mBJ run on ZrSi₂C₃ [Imm2] finished: calculated Eg (direct) = 1.133 eV
LDA run on Rb2NaRhCl6 [P-3m1], (10-10) surface, 6.0 Å film finished: calculated Eg (direct) = 1.741 eV
HSE06 run on Yb₂O₂Te [P3̄m1], at 3 gigapascals (remark: 4f levels left out) finished: calculated Eg (direct) = 1.153 eV, mh* (harmonic average over directions) = 0.324 m_0, GH = 73.87 GPa, Young's modulus (Voigt–Reuss–Hill average) = 186.0 GPa, single-crystal elastic constant C11 = 212.4 GPa, single-crystal elastic constant C12 = 87.33 GPa
HSE06 run on 4H-ZnS [P63mc], +6.75% shear strain between [1-100] and [11-20] finished: calculated Eg (direct) = 3.238 eV; vs experimental value: unstrained ZnS (4H, P63mc): band gap 3.85 eV